Computed values

r2SCAN+rVV10 predicts that CsBi (P212121) has a bulk modulus of 12 GPa.

r2SCAN+rVV10 gives Ta3WSeS7 (R3m) a states at Fermi level with spin-orbit coupling of 0.46 per eV per atom.